| crystal | theory | remark | valence band discontinuity ΔE$_{v}$ (positive if higher in the film) [eV] | conduction band discontinuity ΔE$_{c}$ (positive if higher in the film) [eV] |
|---|---|---|---|---|
| film of Sr$_{4}$As$_{2}$O (001) on scandium oxide (100) | r²SCAN+rVV10 with HSE06 band edges | - | 4.14 | 0.20 |
| film of AgIn$_{5}$Se$_{8}$ (001) on Ba$_{3}$In$_{2}$O$_{6}$ (001) | r²SCAN+rVV10 with HSE06 band edges | - | -0.266 | -1.20 |
| film of rubidium hexachlorostannate (110) on aluminum arsenide (110) | r²SCAN+rVV10 with HSE06 band edges | - | -2.77 | -0.978 |
| film of Ba$_{2}$HfS$_{4}$ (001) on Ba$_{2}$ZrS$_{4}$ (001) | r²SCAN+rVV10 with HSE06 band edges | - | -0.0657 | 0.195 |
| film of SrAs (10$\bar{1}$0) on copper indium sulfide (101) | r²SCAN+rVV10 with HSE06 band edges | - | 0.393 | -0.224 |
| Fm-3m BaTe(100) on R-3m ScAlCO(01-12) | r²SCAN+rVV10 with HSE06 band edges | - | -1.34 | -0.47 |
| film of calcium molybdate (001) on tantalum oxynitride (100) | r²SCAN+rVV10 with HSE06 band edges | - | -2.07 | -0.324 |
| film of trigonal silicon nitride (10$\bar{1}$0) on titanium dioxide (112) [I4$_{1}$/amd] | r²SCAN+rVV10 with HSE06 band edges | - | 1.78 | 4.33 |
| P4/nmm Bi2OS2(001) on Pm-3m SrTiO3(100) | r²SCAN+rVV10 with HSE06 band edges | - | 1.88 | -0.511 |
| I41/a CaWO4(001) on Fm-3m Cs2TeCl6(100) | r²SCAN+rVV10 with HSE06 band edges | - | -1.95 | 0.44 |
| film of molybdenum diselenide (0001) on magnesium fluoride (101) | r²SCAN+rVV10 with HSE06 band edges | - | 5.25 | -2.98 |
| I-42d ZnGeAs2(110) on Fd-3m Si(110) | r²SCAN+rVV10 | not checked against measurements | 0.12 | -0.03 |
| film of calcium tungstate (001) on YCuO$_{2}$ (10$\bar{1}$0) | r²SCAN+rVV10 with HSE06 band edges | - | -2.49 | -0.84 |
| I41/amd HfSiO4(100) on P63/mmc WSe2(0001) | r²SCAN+rVV10 with HSE06 band edges | - | -3.97 | 1.90 |
| I-42d MgGeP2(001) on Pnma Sb2S3(100) | r²SCAN+rVV10 with HSE06 band edges | - | 0.450 | 0.751 |
| F-43m GaP(110) on P-4m2 Si3Ge(112) [diamond structure (110)], fit 3 | HSE | this method missed its lab check | -0.68 | 0.70 |
| Cmc21 Rb2S3(100) on I-42d CuGaS2(110) | r²SCAN+rVV10 with HSE06 band edges | - | -0.569 | -0.357 |
| film of AlGaAs$_{2}$ (100) [zincblende (110)] on copper indium diselenide (110) | HSE | not checked against measurements | 0.03 | 1.06 |
| film of silicon (100) on copper tantalum sulfide (100) | r²SCAN+rVV10 with HSE06 band edges | - | 1.23 | -0.51 |
| film of InGaP$_{2}$ (100) [zincblende (110)] on ruthenium monosilicide (110) | r²SCAN+rVV10 with HSE06 band edges | - | -0.72 | 0.37 |
| R-3m NaHoS2(10-14) on Pm-3m SrTiO3(100) | r²SCAN+rVV10 with HSE06 band edges | 4f levels left out | 1.74 | 1.52 |
| film of indium oxide (110) on cubic carbon (110) | r²SCAN+rVV10 with HSE06 band edges | - | -1.11 | -3.81 |
| R-3m LaCuO2(01-12) on F-43m GaAs(100) | r²SCAN+rVV10 with HSE06 band edges | - | -1.69 | 0.822 |
| P4mm PbTiO3(100) on Fm-3m ThO2(111) | r²SCAN+rVV10 with HSE06 band edges | - | 1.20 | -1.97 |